H<sub>2</sub>Hg<sub>2</sub>O<sub>3</sub> (P-3m1, #164) by vdW-DF-cx -> minimum optical phonon frequency ω<sub>min</sub> at the Γ point (imaginary modes negative) -167.5 cm^-1
In<sub>6</sub>As<sub>5</sub>Sb (P-4m2, #115) by r2SCAN -> minimum optical phonon frequency ω<sub>min</sub> at the Γ point (imaginary modes negative) 35.31 cm^-1, average κ<sub>L</sub> at 300 K 14.17 W m-1 K-1, κ<sub>L</sub> (⊥ c, 300 K) 15.39 W m-1 K-1, average κ<sub>L</sub> at 300 K (isotopically pure) 14.20 W m-1 K-1
VNbP<sub>2</sub> (Pmc2<sub>1</sub>, #26) by PBEsol -> minimum optical phonon frequency ω<sub>min</sub> at the Γ point (imaginary modes negative) 161.9 cm^-1
V2MoO8 (Cmm2), -2.25% uniaxial strain along [010] by r2SCAN -> minimum optical phonon frequency ω<sub>min</sub> at the Γ point (imaginary modes negative) -185.9 cm^-1, direction-averaged optical dielectric constant 5.432, polarization-averaged long-wavelength refractive index 2.331
Mg<sub>2</sub>STe (P3m1, #156), under 1 GPa pressure by PBEsol -> minimum optical phonon frequency ω<sub>min</sub> at the Γ point (imaginary modes negative) 58.05 cm^-1, average κ<sub>L</sub> at 300 K 7.709 W m-1 K-1, κ<sub>L</sub> (⊥ c, 300 K) 8.282 W m-1 K-1, phonon thermal conductivity along the c-axis at 300 K 6.563 W m-1 K-1, average κ<sub>L</sub> at 300 K (isotopically pure) 7.925 W m-1 K-1
TaFeIrAl (F-43m, #216) by LDA -> minimum optical phonon frequency ω<sub>min</sub> at the Γ point (imaginary modes negative) 170.5 cm^-1
NaZnAsO4 (I-4) by PBEsol -> minimum optical phonon frequency ω<sub>min</sub> at the Γ point (imaginary modes negative) 113.9 cm^-1, direction-averaged optical dielectric constant 2.967, polarization-averaged long-wavelength refractive index 1.722, Δn (n<sub>e</sub> − n<sub>o</sub>) 0.028
Mg<sub>3</sub>Hg<sub>2</sub>ZnS<sub>6</sub> (P3m1, #156), with the lattice vectors of Cd<sub>3</sub>Hg<sub>2</sub>ZnS<sub>6</sub> by PET-OMAD-S (machine-learned potential) -> minimum optical phonon frequency ω<sub>min</sub> at the Γ point (imaginary modes negative) 23.81 cm^-1
V<sub>4</sub>InGaC<sub>2</sub> (P-6m2, #187) by PET-OMat-S (machine-learned potential) -> minimum optical phonon frequency ω<sub>min</sub> at the Γ point (imaginary modes negative) 81.57 cm^-1
BNbO<sub>4</sub> (F-43m, #216) by BLYP -> minimum optical phonon frequency ω<sub>min</sub> at the Γ point (imaginary modes negative) 51.77 cm^-1
CdBi<sub>2</sub>PbO<sub>6</sub> (R3, #146) by r2SCAN -> minimum optical phonon frequency ω<sub>min</sub> at the Γ point (imaginary modes negative) 77.85 cm^-1
KRb2CuO2 (I4/mmm) by PBEsol -> minimum optical phonon frequency ω<sub>min</sub> at the Γ point (imaginary modes negative) 58.95 cm^-1
wurtzite-kesterite Ag<sub>2</sub>ZnSiS<sub>4</sub>, under uniaxial strain of -3% in the [001] direction, other dimensions fixed by HSE06 -> minimum optical phonon frequency ω<sub>min</sub> at the Γ point (imaginary modes negative) 36.13 cm^-1
InAl<sub>2</sub>NP<sub>2</sub> (Cm, #8) by HSE06 -> minimum optical phonon frequency ω<sub>min</sub> at the Γ point (imaginary modes negative) 102.7 cm^-1
Zr3CuAu2Ga3Sn3 (P-1), -2% biaxial strain in the (010) plane by r2SCAN -> minimum optical phonon frequency ω<sub>min</sub> at the Γ point (imaginary modes negative) 37.39 cm^-1
AcAgSO<sub>6</sub> (P312, #149) by MACE-MPA-0 (machine-learned potential) -> minimum optical phonon frequency ω<sub>min</sub> at the Γ point (imaginary modes negative) 68.72 cm^-1
Au<sub>2</sub>AgGa (I4/mmm, #139) by PET-OMat-S (machine-learned potential) (remark: doubtful: it relaxed to a cell whose proportions differ from the given one's by over 8%) -> minimum optical phonon frequency ω<sub>min</sub> at the Γ point (imaginary modes negative) 34.06 cm^-1
Cd<sub>4</sub>Co (I4/m, #87) by SevenNet-l3i5 (machine-learned potential) -> minimum optical phonon frequency ω<sub>min</sub> at the Γ point (imaginary modes negative) 59.42 cm^-1
ScHfN2 (R-3m) by HSE06 -> minimum optical phonon frequency ω<sub>min</sub> at the Γ point (imaginary modes negative) 188.4 cm^-1
PtPbBiO<sub>6</sub> (P312, #149), (0001) biaxial strain, ε = -1.2% by r2SCAN -> minimum optical phonon frequency ω<sub>min</sub> at the Γ point (imaginary modes negative) 72.31 cm^-1
ZnSbI (Cmcm, #63) by PET-OMAD-S+D3(BJ) (machine-learned potential) -> minimum optical phonon frequency ω<sub>min</sub> at the Γ point (imaginary modes negative) 29.41 cm^-1
half-Heusler ScRhTe, +2.25% (001) biaxial strain, out-of-plane dimension fixed by PET-MAD-S 1.6+D3(BJ) (machine-learned potential) -> minimum optical phonon frequency ω<sub>min</sub> at the Γ point (imaginary modes negative) 161.3 cm^-1
RbZnAlBr<sub>6</sub> (P312, #149) by HSE06 -> minimum optical phonon frequency ω<sub>min</sub> at the Γ point (imaginary modes negative) 45.56 cm^-1
PdSn<sub>2</sub> (Fm-3m, #225) by PBEsol -> minimum optical phonon frequency ω<sub>min</sub> at the Γ point (imaginary modes negative) 130.2 cm^-1, electron-phonon mass enhancement parameter λ 0.422, mean free path of electrons at 300 K 10.72 nm
NaHSe (P2<sub>1</sub>/m, #11) by CAM-B3LYP -> minimum optical phonon frequency ω<sub>min</sub> at the Γ point (imaginary modes negative) 56.25 cm^-1
CuAu-ordered CuAlSe2 (P-4m2), +1.6% uniaxial strain along [110], other dimensions held by vdW-DF-cx (remark: doubtful: differences from other cells or methods may come from unequal k-meshes, smearings or other settings) -> minimum optical phonon frequency ω<sub>min</sub> at the Γ point (imaginary modes negative) 54.75 cm^-1
AgZn<sub>2</sub>GaTe<sub>4</sub> (I-42m, #121) by PBEsol -> minimum optical phonon frequency ω<sub>min</sub> at the Γ point (imaginary modes negative) 41.90 cm^-1
TaV<sub>2</sub>Ga (P4/mmm, #123) by PBEsol -> minimum optical phonon frequency ω<sub>min</sub> at the Γ point (imaginary modes negative) 157.5 cm^-1, phonon resistivity ρ<sub>ph</sub> perpendicular to c at T = 300 K 28.70 micro-ohm cm, phonon-limited resistivity along the c axis at 300 K 24.59 micro-ohm cm, electron-phonon mass enhancement parameter λ 0.290, mean free path of electrons at 300 K 5.816 nm
Hg3SSe2 (P3m1), -2.4% uniaxial strain along [11-20] by PET-MAD-S 1.6 (machine-learned potential) -> minimum optical phonon frequency ω<sub>min</sub> at the Γ point (imaginary modes negative) 14.69 cm^-1
RbTlGe2Cl6 (R3) by PET-OMAD-S (machine-learned potential) -> minimum optical phonon frequency ω<sub>min</sub> at the Γ point (imaginary modes negative) 24.96 cm^-1
Rh<sub>4</sub>Fe (I4/m, #87) by MACE-MPA-0 (machine-learned potential) (remark: not the ground state) -> minimum optical phonon frequency ω<sub>min</sub> at the Γ point (imaginary modes negative) 141.1 cm^-1
Fe<sub>2</sub>Ni<sub>3</sub>Au (P4/mmm, #123) by r2SCAN (remark: doubtful: it relaxed to a cell whose proportions differ from the given one's by over 8%) -> minimum optical phonon frequency ω<sub>min</sub> at the Γ point (imaginary modes negative) 77.20 cm^-1